With r²SCAN+rVV10, we obtain for NiS2 [P21/c] a N_3d(E_F) of Ni in states/(eV·Ni atom) of 0.077 and a N_3p(E_F) of S in states/(eV·S atom) of 0.026.
Calculations on BaMoO4 (barium molybdate) [Cmcm, No. 63] with r²SCAN yield a lowest optical phonon frequency at Γ (imaginary shown as negative) of 22.17 cm-1.